Al–Si–O glass (25.6 at.% Al, 12 at.% Si and 62.4 at.% O) by r2SCAN meta-GGA (remark: a learned potential made the glass) => ΔE_f -3.031 eV per atom